First-principles data

| Crystal | Symmetry | Case | Theory | Remark | Result |
|---|---|---|---|---|---|
| lanthanum lutetium oxide | R-3c | - | r2SCAN | - | electron mass (in the ab plane) 11 m_e; electron mass (along c) 5.2 m_e |
| La2Ir2Si | C2/c | - | r2SCAN | - | interband ε2 (0.5 eV) 44; interband ε2 (0.75 eV) 39; interband ε2 (1 eV) 38; interband ε2 (1.25 eV) 29; interband ε2 (1.5 eV) 23; interband ε2 (2 eV) 19 |
| Pb2SnC2 | Imm2 | - | r2SCAN+rVV10 | - | density of states within about 0.2 eV of the Fermi level 0.355 states/eV per atom |
| Mn3Fe2 | R-3m | - | r2SCAN | - | interband ε2 (0.5 eV) 78; interband ε2 (0.75 eV) 50; interband ε2 (1 eV) 44; interband ε2 (1.25 eV) 28; interband ε2 (1.5 eV) 25; interband ε2 (2 eV) 15 |
| HfSiO4 | - | Ni migration by the interstitial mechanism, zircon-type, charge 0 | CCSD(T) embedded in RPA+ | this method missed its lab check | migration barrier (along [0 0 1]) 0.13 eV |
| Cs3Sn2(SO4)2Cl3 | C2/m | - | r2SCAN + spin-orbit coupling | - | valence spin splitting 0.00 meV; valence spin splitting coefficient α 0.00 eV Å; conduction spin splitting 0.00 meV; conduction spin splitting coefficient α 0.00 eV Å |
| EuCrO4 | I41/amd | - | r2SCAN | - | bulk modulus 91 GPa |
| SrRhRuO6 | P312 | - | PBEsol+U | - | largest longitudinal e 0.34 C/m²; largest longitudinal d 3.9 pC/N; largest shear d 7.9 pC/N; size of hydrostatic d 0.0 pC/N; largest longitudinal g 12.7 mV m/N; largest thickness coupling k2 0.2 % |
| HgCr2(P2O7)2 | P-1 | - | HSE06 | - | sizes of the largest moments within atomic spheres (Cr) 2.43 μB |
| MgV4O10 | P-1 | substitutional Mo on the vanadium site (Mo_V) (4-fold site), sublattice concentration 1/8 | r2SCAN0 | - | calculated gap between filled and empty levels 3.207 eV; net spin moment of the cell 5 μB; largest spin moment on one atom 1.579 μB |
| (H3O)Na3(UO2)2(SeO3)4·H2O | P-1 | - | r2SCAN+rVV10 | - | bulk over shear modulus 1.99; longitudinal sound speed 3.41 km/s; transverse sound speed 1.87 km/s; mean sound speed 2.08 km/s; Debye temperature 262 K; minimum lattice thermal conductivity 0.71 W/(m K) |
| BaCa2Ga2 | C2/m | - | r2SCAN | - | shear modulus 15.6 GPa; Young's modulus 39.1 GPa; Poisson ratio 0.26; density 3.45 g/cm³; hydrostatic bulk modulus 26.7 GPa; universal anisotropy index 0.69 |
| GaBAs2 | I-42d | - | r2SCANh | - | energy of formation -0.19 eV per atom |
| CsSnF3 | Pnma | - | r2SCAN | - | rms displacement along one axis at 0 K (Cs) 0.050 Å; rms displacement along one axis at 0 K (Sn) 0.045 Å; rms displacement along one axis at 0 K (F) 0.080 Å |
| Bi6SeO12 | R-3 | Sn on Bi's site | r2SCAN with HSE06 band edges | - | transition level above valence band (+1/0) 1.76 eV; transition level below conduction band (+1/0) 1.26 eV; transition level above valence band (0/-1) 2.91 eV |
| Cu2SiO5 | P-1 | - | r2SCAN | - | volume 11.5 Å³ per atom |